LaNiY2 (Cmcm, #63) by r2SCAN -> Ni 3d orbital occupancy per atom 8.8, occupied Ni 3d band center relative to the Fermi level -2.05 eV
V4Ru5Ga (P4/mmm) by r2SCAN -> Ga 4p orbital occupancy per atom 2.2, occupied Ga 4p band center relative to the Fermi level -4.40 eV
CLaZn (C2/m, #12) by r2SCAN -> La 5d orbital occupancy per atom 2.2, occupied La 5d band center relative to the Fermi level -2.34 eV, La 4f orbital occupancy per atom 0.2, occupied La 4f band center relative to the Fermi level -1.94 eV, Zn 3d orbital occupancy per atom 10, occupied Zn 3d band center relative to the Fermi level -7.24 eV
BiCu7O12 (Im-3, #204) by r2SCAN -> Bi 6s orbital occupancy per atom 1.9, centre of gravity of the occupied Bi 6s states with respect to the top of the valence band -8.23 eV, Bi 6p orbital occupancy per atom 1.2, centre of gravity of the occupied Bi 6p states with respect to the top of the valence band -3.80 eV, Cu 3d orbital occupancy per atom 9.0, centre of gravity of the occupied Cu 3d states with respect to the top of the valence band -3.35 eV
La2Ni4PdSb3 (P-4m2, #115) by r2SCAN -> Pd 4d orbital occupancy per atom 9.4, occupied Pd 4d band center relative to the Fermi level -2.78 eV, Sb 5s orbital occupancy per atom 1.5, occupied Sb 5s band center relative to the Fermi level -10.11 eV, Sb 5p orbital occupancy per atom 3.6, occupied Sb 5p band center relative to the Fermi level -3.62 eV
Ba3O9PdSn2 (P-3m1, #164) by r2SCAN -> Ba 5p orbital occupancy per atom 5.9, centre of gravity of the occupied Ba 5p states with respect to the top of the valence band -10.29 eV, Pd 4d orbital occupancy per atom 7.9, centre of gravity of the occupied Pd 4d states with respect to the top of the valence band -3.50 eV, Sn 5s orbital occupancy per atom 0.6, centre of gravity of the occupied Sn 5s states with respect to the top of the valence band -7.05 eV
KPbAs (P63mc) by r2SCAN+rVV10 -> K 3p orbital occupancy per atom 6.0, centre of gravity of the occupied K 3p states with respect to the top of the valence band -14.83 eV, Pb 6s orbital occupancy per atom 1.7, centre of gravity of the occupied Pb 6s states with respect to the top of the valence band -8.23 eV, Pb 6p orbital occupancy per atom 2.3, As 4s orbital occupancy per atom 1.7
ordered KTe0.5Se0.5 (Pnma, #62) by r2SCAN+rVV10 -> Se 4p orbital occupancy per atom 4.9, centre of gravity of the occupied Se 4p states with respect to the top of the valence band -1.90 eV